DFT results

* AgAuBr3Cl [Cc]: r2SCAN+D3(BJ) ρ_calc 5.936 g cm⁻³, average nearest-neighbor distance 2.462 angstrom, unit cell dimension a 13.09 angstrom, b lattice parameter 4.134 angstrom, cell length c 13.51 angstrom, conventional unit cell angle β 117.4 deg
* MoSnPt3Se10 [P3m1]: r2SCAN+rVV10 ρ_calc 7.892 g cm⁻³, average nearest-neighbor distance 2.558 angstrom, unit cell dimension a 3.685 angstrom, cell length c 28.43 angstrom, average nearest-neighbor distance at the 6-coordinate Mo site 2.600 angstrom
* MoS2 [C2/m]: r2SCAN+rVV10 ρ_calc 4.905 g cm⁻³, average nearest-neighbor distance 2.407 angstrom, unit cell dimension a 12.78 angstrom, b lattice parameter 3.223 angstrom, cell length c 5.719 angstrom, conventional unit cell angle β 113.1 deg; vs measured: MoS2 (hexagonal, P63/mmc): density 5060 kg/m³ (298 K)
* Y7Cu16AuO32 [P1]: HSE06 ρ_calc 6.34 g cm⁻³, energy relative to the most stable decomposition products 68 meV atom⁻¹
* Na4Cu3FeO8 [R-3m]: r2SCANh ρ_calc 4.82 g cm⁻³, energy relative to the most stable decomposition products 23 meV atom⁻¹
* Ta4Fe3 [P6/mmm]: r²SCAN ρ_calc 14.12 g cm⁻³, energy relative to the most stable decomposition products 17 meV atom⁻¹, cohesive energy 6.61 eV atom⁻¹, electronic density of states at the Fermi level N(EF) 0.72 per eV per atom
* Fe2Al [P-3m1]: r²SCAN ρ_calc 6.26 g cm⁻³, cohesive energy 4.44 eV atom⁻¹, electronic density of states at the Fermi level N(EF) 0.938 per eV per atom
* cubic Mg2Si: r²SCAN ρ_calc 2.00 g cm⁻³, energy relative to the most stable decomposition products -85 meV atom⁻¹, cohesive energy 2.90 eV atom⁻¹; vs measured: density 1.95 g/cm³ (fluorite, calculated from lattice constant)